Computed values

Nb3Ba2KO10 (P4/mmm) / DFT-r2SCAN / electrons per atom (filled shells, K 3p) 6.0 / band centre from the valence band top (filled shells, K 3p) -12.30 eV / electrons per atom (filled shells, Ba 5p) 5.9 / band centre from the valence band top (filled shells, Ba 5p) -10.14 eV / electrons per atom (filled shells, Nb 4d) 2.6 / band centre from the valence band top (filled shells, Nb 4d) -3.44 eV
ZnAu4Mg2Ba (R-3m) / DFT-r2SCAN / electrons per atom (filled shells, Ba 5p) 6.0 / band centre from the Fermi level (filled shells, Ba 5p) -13.81 eV / electrons per atom (filled shells, Au 5d) 9.8 / band centre from the Fermi level (filled shells, Au 5d) -4.87 eV / electrons per atom (filled shells, Zn 3d) 10 / band centre from the Fermi level (filled shells, Zn 3d) -7.83 eV
Ce6CdSi2S14 (P3) / DFT-r2SCAN / electrons per atom (filled shells, Ce 5d) 1.7 / electrons per atom (filled shells, Ce 4f) 1.2 / band centre from the valence band top (filled shells, Ce 4f) -0.29 eV / electrons per atom (filled shells, Cd 4d) 10 / band centre from the valence band top (filled shells, Cd 4d) -8.92 eV / electrons per atom (filled shells, Si 3p) 2.1
Ba3GeO5 (P4/ncc) / DFT-r2SCAN / electrons per atom (filled shells, O 2p) 5.3 / band centre from the valence band top (filled shells, O 2p) -2.29 eV
HfLi2Rb2S4 (C2/m) / DFT-r2SCAN / electrons per atom (filled shells, Rb 4p) 6.0 / band centre from the valence band top (filled shells, Rb 4p) -10.52 eV / electrons per atom (filled shells, Hf 5d) 2.5 / electrons per atom (filled shells, S 3p) 5.1 / band centre from the valence band top (filled shells, S 3p) -1.70 eV
MnAg2GeS4 (Pna21) / DFT-r2SCAN / electrons per atom (filled shells, Ag 4d) 9.8 / band centre from the valence band top (filled shells, Ag 4d) -3.05 eV / electrons per atom (filled shells, Mn 3d) 5.3 / band centre from the valence band top (filled shells, Mn 3d) -2.70 eV / electrons per atom (filled shells, Ge 4s) 1.2 / band centre from the valence band top (filled shells, Ge 4s) -10.58 eV
SrAlGeF (P4/nmm) / DFT-r2SCAN / electrons per atom (filled shells, F 2p) 5.8 / band centre from the Fermi level (filled shells, F 2p) -6.64 eV
LaAgSn (P-6m2) / DFT-r2SCAN / electrons per atom (filled shells, La 5d) 2.2 / band centre from the Fermi level (filled shells, La 5d) -2.14 eV / electrons per atom (filled shells, La 4f) 0.1 / band centre from the Fermi level (filled shells, La 4f) -1.63 eV / electrons per atom (filled shells, Ag 4d) 9.7 / band centre from the Fermi level (filled shells, Ag 4d) -5.31 eV